First-principles data

## ZnAgCsCl<sub>5</sub> (C2/c)
r²SCAN+rVV10 shifted to the HSE06 gap results
n(0): 2.35
high-frequency relative permittivity: 5.53
optical constant n at 589 nm: 1.57
Δn(λ → ∞): 1.381
birefringence (λ = 589 nm): 1.613
photon energy at which the direct absorption coefficient reaches 1 μm⁻¹: 1.41 eV

## SnPb<sub>2</sub>Rb<sub>3</sub>Cl<sub>9</sub> (P-3m1)
r²SCAN+rVV10 shifted to the HSE06 gap results
calculated absorption onset energy minus bandgap: 0.03 eV
photon energy at which the direct absorption coefficient reaches 10 μm⁻¹: 2.97 eV
direct-transition absorption coefficient α(589 nm): 0.00 per μm
ideal solar conversion efficiency of a 0.5 micron thick PV cell without phonon-assisted absorption: 19.0 %